[HISS] Re2S2TeSe (Imm2): ΔH_mix relative to ReSTe (F-43m) and ReSSe (F-43m) = 14.31 meV atom⁻¹